{"compound": "Ho5Au2Sb", "space_group": "I4/mcm", "method": "DFT-r2SCAN", "mean Bader basin volume (Ho) [Å³]": 19.6, "mean Bader basin volume (Au) [Å³]": 33.0, "mean Bader basin volume (Sb) [Å³]": 40.9}
{"compound": "C5H3Cl2HgI2N", "space_group": "C2/c", "method": "r²SCAN+rVV10", "mean Bader basin volume (Hg) [Å³]": 25.6, "mean Bader basin volume (C) [Å³]": 9.8, "mean Bader basin volume (N) [Å³]": 15.3, "mean Bader basin volume (H) [Å³]": 6.1, "mean Bader basin volume (I) [Å³]": 47.6, "mean Bader basin volume (Cl) [Å³]": 31.1}
{"compound": "Ba2(BO3)Br", "space_group": "P-3m1", "method": "DFT-r2SCAN", "mean Bader basin volume (Ba) [Å³]": 24.7, "mean Bader basin volume (B) [Å³]": 1.7, "mean Bader basin volume (O) [Å³]": 15.6, "mean Bader basin volume (Br) [Å³]": 41.5}
{"compound": "YNi4Sn12", "space_group": "Im-3", "method": "DFT-r2SCAN", "mean Bader basin volume (Y) [Å³]": 18.6, "mean Bader basin volume (Ni) [Å³]": 15.4, "mean Bader basin volume (Sn) [Å³]": 25.2}
{"compound": "RbZn2(BO3)Br2", "space_group": "R32", "method": "DFT-r2SCAN", "mean Bader basin volume (Rb) [Å³]": 29.6, "mean Bader basin volume (Zn) [Å³]": 11.7, "mean Bader basin volume (B) [Å³]": 1.7, "mean Bader basin volume (O) [Å³]": 16.8, "mean Bader basin volume (Br) [Å³]": 45.7}
{"compound": "NiGaSb", "space_group": "F-43m", "method": "DFT-r2SCAN", "mean Bader basin volume (Ni) [Å³]": 13.9, "mean Bader basin volume (Ga) [Å³]": 15.5, "mean Bader basin volume (Sb) [Å³]": 23.5}
{"compound": "Ti4RhIr", "space_group": "P4/mmm", "method": "DFT-r2SCAN", "mean Bader basin volume (Rh) [Å³]": 21.1, "mean Bader basin volume (Ir) [Å³]": 22.4}
{"compound": "Zn3MnS4", "space_group": "P3m1", "method": "DFT-r2SCAN", "mean Bader basin volume (Zn) [Å³]": 13.2, "mean Bader basin volume (Mn) [Å³]": 13.7, "mean Bader basin volume (S) [Å³]": 26.8}
{"compound": "ZrTi2Nb", "space_group": "P4/mmm", "method": "DFT-r2SCAN", "mean Bader basin volume (Zr) [Å³]": 22.1, "mean Bader basin volume (Ti) [Å³]": 15.4, "mean Bader basin volume (Nb) [Å³]": 24.4}
{"compound": "KZnInBr4", "space_group": "P21/m", "method": "r²SCAN+rVV10", "mean Bader basin volume (K) [Å³]": 21.8, "mean Bader basin volume (Zn) [Å³]": 13.3, "mean Bader basin volume (In) [Å³]": 31.3, "mean Bader basin volume (Br) [Å³]": 38.9}
{"compound": "FrMnF3", "space_group": "R-3m", "method": "r²SCAN+U", "mean Bader basin volume (Fr) [Å³]": 36.7, "mean Bader basin volume (Mn) [Å³]": 10.0, "mean Bader basin volume (F) [Å³]": 15.3}
{"compound": "Tb7RuI12", "space_group": "R-3", "method": "r²SCAN+rVV10", "mean Bader basin volume (Tb) [Å³]": 19.0, "mean Bader basin volume (Ru) [Å³]": 35.7, "mean Bader basin volume (I) [Å³]": 47.3}
{"compound": "Y4GaS3", "space_group": "I4/mmm", "method": "DFT-r2SCAN", "mean Bader basin volume (Y) [Å³]": 15.8, "mean Bader basin volume (Ga) [Å³]": 32.4, "mean Bader basin volume (S) [Å³]": 27.8}
{"compound": "Ba5Cd2As4O2", "space_group": "C2/m", "method": "r²SCAN+rVV10", "mean Bader basin volume (Ba) [Å³]": 26.3, "mean Bader basin volume (Cd) [Å³]": 21.7, "mean Bader basin volume (As) [Å³]": 33.0, "mean Bader basin volume (O) [Å³]": 17.6}
{"compound": "Ni3V(PO4)4", "space_group": "Pm", "method": "r²SCAN+U", "mean Bader basin volume (Ni) [Å³]": 8.7, "mean Bader basin volume (V) [Å³]": 6.6, "mean Bader basin volume (P) [Å³]": 2.8, "mean Bader basin volume (O) [Å³]": 13.7}
{"compound": "NiPdCu", "space_group": "I4mm", "method": "DFT-r2SCAN", "mean Bader basin volume (Ni) [Å³]": 11.1, "mean Bader basin volume (Pd) [Å³]": 15.0, "mean Bader basin volume (Cu) [Å³]": 11.2}
{"compound": "C6H6ClNO2", "space_group": "P21/m", "method": "r²SCAN+rVV10", "mean Bader basin volume (C) [Å³]": 9.6, "mean Bader basin volume (H) [Å³]": 4.5, "mean Bader basin volume (O) [Å³]": 17.7, "mean Bader basin volume (N) [Å³]": 12.7, "mean Bader basin volume (Cl) [Å³]": 33.8}
{"compound": "C10H11N3O2S", "space_group": "Cc", "method": "r²SCAN+rVV10", "mean Bader basin volume (C) [Å³]": 9.2, "mean Bader basin volume (H) [Å³]": 5.1, "mean Bader basin volume (O) [Å³]": 17.3, "mean Bader basin volume (N) [Å³]": 13.7, "mean Bader basin volume (S) [Å³]": 27.3}
{"compound": "Fr5Rb3F8", "space_group": "R-3m", "method": "DFT-r2SCAN", "mean Bader basin volume (Fr) [Å³]": 39.2, "mean Bader basin volume (Rb) [Å³]": 27.6, "mean Bader basin volume (F) [Å³]": 18.4}
{"compound": "CaLa3Ir8", "space_group": "R3m", "method": "DFT-r2SCAN", "mean Bader basin volume (Ca) [Å³]": 12.1, "mean Bader basin volume (La) [Å³]": 18.7, "mean Bader basin volume (Ir) [Å³]": 19.6}
{"compound": "Sr2Mg5Ga3", "space_group": "P-4m2", "method": "DFT-r2SCAN", "mean Bader basin volume (Sr) [Å³]": 21.8, "mean Bader basin volume (Mg) [Å³]": 22.6, "mean Bader basin volume (Ga) [Å³]": 32.5}
{"compound": "Ba2Pd2Sn", "space_group": "Fdd2", "method": "DFT-r2SCAN", "mean Bader basin volume (Ba) [Å³]": 28.2, "mean Bader basin volume (Pd) [Å³]": 27.2, "mean Bader basin volume (Sn) [Å³]": 31.8}
{"compound": "C16H36Cu2F12N6O4P2", "space_group": "P-1", "method": "r²SCAN+rVV10", "mean Bader basin volume (N) [Å³]": 9.9, "mean Bader basin volume (H) [Å³]": 6.0, "mean Bader basin volume (Cu) [Å³]": 10.7, "mean Bader basin volume (C) [Å³]": 7.6, "mean Bader basin volume (P) [Å³]": 2.1, "mean Bader basin volume (O) [Å³]": 16.3}
{"compound": "Zr2MoB2", "space_group": "P4/mbm", "method": "DFT-r2SCAN", "mean Bader basin volume (Zr) [Å³]": 12.7, "mean Bader basin volume (Mo) [Å³]": 18.3, "mean Bader basin volume (B) [Å³]": 12.5}
{"compound": "fluoroperovskite CsCaF3", "method": "DFT-r2SCAN", "mean Bader basin volume (Cs) [Å³]": 32.6, "mean Bader basin volume (Ca) [Å³]": 11.5, "mean Bader basin volume (F) [Å³]": 16.0}
{"compound": "Sr2MnNbO6", "space_group": "I4/m", "method": "r²SCAN+U", "mean Bader basin volume (Sr) [Å³]": 15.8, "mean Bader basin volume (Mn) [Å³]": 7.6, "mean Bader basin volume (Nb) [Å³]": 8.7, "mean Bader basin volume (O) [Å³]": 12.9}
{"compound": "K4Au6S5", "space_group": "P-62c", "method": "r²SCAN+rVV10", "mean Bader basin volume (K) [Å³]": 20.8, "mean Bader basin volume (Au) [Å³]": 28.7, "mean Bader basin volume (S) [Å³]": 26.4}
{"compound": "Ni3VSb2(PO4)6", "space_group": "R3", "method": "r²SCAN+U", "mean Bader basin volume (Ni) [Å³]": 8.9, "mean Bader basin volume (V) [Å³]": 6.1, "mean Bader basin volume (Sb) [Å³]": 17.6, "mean Bader basin volume (P) [Å³]": 2.9, "mean Bader basin volume (O) [Å³]": 15.2}
{"compound": "YAuSe2", "space_group": "Pmn21", "method": "r²SCAN+rVV10", "mean Bader basin volume (Y) [Å³]": 15.4, "mean Bader basin volume (Au) [Å³]": 25.7, "mean Bader basin volume (Se) [Å³]": 29.3}
{"compound": "CaAg3In2", "space_group": "Cmcm", "method": "DFT-r2SCAN", "mean Bader basin volume (Ca) [Å³]": 16.1, "mean Bader basin volume (Ag) [Å³]": 24.7, "mean Bader basin volume (In) [Å³]": 24.0}
{"compound": "BaDyCo4O7", "space_group": "Cmc21", "method": "r²SCAN+U", "mean Bader basin volume (Ba) [Å³]": 24.8, "mean Bader basin volume (Dy) [Å³]": 13.4, "mean Bader basin volume (Co) [Å³]": 10.6, "mean Bader basin volume (O) [Å³]": 14.0}
{"compound": "AgHg2InS4", "space_group": "I-42m", "method": "r²SCAN+rVV10", "mean Bader basin volume (Ag) [Å³]": 22.4, "mean Bader basin volume (Hg) [Å³]": 25.0, "mean Bader basin volume (In) [Å³]": 19.1, "mean Bader basin volume (S) [Å³]": 26.9}